Calculated properties

Calculations on HfZr3O8 (I-42m) with r2SCAN meta-GGA yield a hole Fröhlich polaron binding energy of 259 meV and a large-polaron binding energy for electrons of 173 meV.